DFT results

Q: What does r²SCAN+rVV10 give for orthorhombic radium lead selenide (RaPb2Se3) [Immm]?
A: The EFG tensor eigenvalue Vzz for Ra is -16.6 ×10²¹ V/m², the Ra-site field-gradient asymmetry parameter is 0.83, the EFG tensor eigenvalue Vzz for Pb is 9.42 ×10²¹ V/m² and the Pb-site field-gradient asymmetry parameter is 0.06.

Task: estimate the r²SCAN result for hexagonal Ba2Mg6Al3 intermetallic [P-62m].
Answer: EFG tensor eigenvalue Vzz for Ba -1.01 ×10²¹ V/m², Ba-site field-gradient asymmetry parameter 0.00, magnitude of CQ(Ba) 5.78 MHz, highest ν_NQR(Ba) 2.89 MHz, EFG tensor eigenvalue Vzz for Al -0.82 ×10²¹ V/m² and Al-site field-gradient asymmetry parameter 0.20

Task: estimate the r²SCAN result for monoclinic palladium tin antimonide (PdSnSb) [P21/c].
Answer: EFG tensor eigenvalue Vzz for Pd 3.24 ×10²¹ V/m², Pd-site field-gradient asymmetry parameter 0.52, magnitude of CQ(Pd) 51.7 MHz, highest ν_NQR(Pd) 14.8 MHz, EFG tensor eigenvalue Vzz for Sn 16.6 ×10²¹ V/m² and Sn-site field-gradient asymmetry parameter 0.92

Task: estimate the r²SCAN+U result for cubic rubidium zinc cobalt fluoride (Rb2ZnCoF6) [Fm-3m].
Answer: EFG tensor eigenvalue Vzz for F 9.81 ×10²¹ V/m² and F-site field-gradient asymmetry parameter 0.07

Task: estimate the r²SCAN result for orthorhombic CaLaZn3 intermetallic [Cmcm].
Answer: EFG tensor eigenvalue Vzz for Ca 0.43 ×10²¹ V/m², Ca-site field-gradient asymmetry parameter 0.94, magnitude of CQ(Ca) 0.424 MHz, highest ν_NQR(Ca) 0.082 MHz, EFG tensor eigenvalue Vzz for La 2.06 ×10²¹ V/m² and La-site field-gradient asymmetry parameter 0.17

Q: What does r²SCAN+rVV10 give for C10H5ClO3 [P-1]?
A: The EFG tensor eigenvalue Vzz for Cl is 35.8 ×10²¹ V/m², the Cl-site field-gradient asymmetry parameter is 0.14, the magnitude of CQ(Cl) is 70.7 MHz and the highest ν_NQR(Cl) is 35.5 MHz.

Task: estimate the r²SCAN result for hexagonal Gd3Pt2Tl3 intermetallic [P-62m].
Answer: EFG tensor eigenvalue Vzz for Gd 12.7 ×10²¹ V/m², Gd-site field-gradient asymmetry parameter 0.53, magnitude of CQ(Gd) 390 MHz, highest ν_NQR(Gd) 204 MHz, EFG tensor eigenvalue Vzz for Tl -24.1 ×10²¹ V/m² and Tl-site field-gradient asymmetry parameter 0.16

Q: What does r²SCAN give for tetragonal yttrium iron iridium phosphide (Y2FeIr3P4) [P-4m2]?
A: The EFG tensor eigenvalue Vzz for Y is 1.15 ×10²¹ V/m², the Y-site field-gradient asymmetry parameter is 0.64 and the Fe-site field-gradient asymmetry parameter is 0.00.

Task: estimate the r²SCAN result for tetragonal strontium copper gallium germanide (Sr2Cu3Ga4Ge) [P-4m2].
Answer: EFG tensor eigenvalue Vzz for Sr -2.78 ×10²¹ V/m², Sr-site field-gradient asymmetry parameter 0.93, magnitude of CQ(Sr) 20.5 MHz, highest ν_NQR(Sr) 3.16 MHz, EFG tensor eigenvalue Vzz for Ge -7.22 ×10²¹ V/m² and Ge-site field-gradient asymmetry parameter 0.00

Q: What does r²SCAN give for tetragonal tantalum chromium phosphide (TaCrP) [P4/nmm]?
A: The EFG tensor eigenvalue Vzz for Ta is -20.4 ×10²¹ V/m², the Ta-site field-gradient asymmetry parameter is 0.00, the magnitude of CQ(Ta) is 1563 MHz, the highest ν_NQR(Ta) is 335 MHz, the EFG tensor eigenvalue Vzz for Cr is 5.02 ×10²¹ V/m² and the Cr-site field-gradient asymmetry parameter is 0.00.

Task: estimate the r²SCAN+rVV10 result for monoclinic Ag2ICl4 [C2/m].
Answer: EFG tensor eigenvalue Vzz for I 157 ×10²¹ V/m², I-site field-gradient asymmetry parameter 0.23, magnitude of CQ(I) 2608 MHz and highest ν_NQR(I) 774 MHz

Q: What does r²SCAN give for orthorhombic CaFe2PN [Cmcm]?
A: The EFG tensor eigenvalue Vzz for Ca is 2.69 ×10²¹ V/m², the Ca-site field-gradient asymmetry parameter is 0.21, the magnitude of CQ(Ca) is 2.65 MHz, the highest ν_NQR(Ca) is 0.565 MHz, the EFG tensor eigenvalue Vzz for Fe is -2.25 ×10²¹ V/m² and the Fe-site field-gradient asymmetry parameter is 0.69.

Task: estimate the r²SCAN+U+rVV10 result for triclinic CuH10As4O16 [P-1].
Answer: EFG tensor eigenvalue Vzz for Cu -17.4 ×10²¹ V/m², Cu-site field-gradient asymmetry parameter 0.18, magnitude of CQ(Cu) 92.8 MHz and highest ν_NQR(Cu) 46.7 MHz

Task: estimate the r²SCAN result for monoclinic sodium chromium neptunium nitride (Na3CrNp2N6) [C2/m].
Answer: EFG tensor eigenvalue Vzz for Cr -1.78 ×10²¹ V/m², Cr-site field-gradient asymmetry parameter 0.26, magnitude of CQ(Cr) 6.46 MHz and highest ν_NQR(Cr) 3.27 MHz

Task: estimate the r²SCAN result for BaOs4Sb12 skutterudite.
Answer: EFG tensor eigenvalue Vzz for Ba 0.00 ×10²¹ V/m², EFG tensor eigenvalue Vzz for Sb -21.3 ×10²¹ V/m², Sb-site field-gradient asymmetry parameter 0.48, magnitude of CQ(Sb) 279 MHz and highest ν_NQR(Sb) 80.3 MHz

Q: What does r²SCAN+U give for orthorhombic Sr2ErCu2GaO7 [Ima2]?
A: The EFG tensor eigenvalue Vzz for Sr is -3.47 ×10²¹ V/m², the Sr-site field-gradient asymmetry parameter is 0.43, the magnitude of CQ(Sr) is 25.6 MHz, the highest ν_NQR(Sr) is 4.20 MHz, the EFG tensor eigenvalue Vzz for Cu is -9.24 ×10²¹ V/m² and the Cu-site field-gradient asymmetry parameter is 0.05.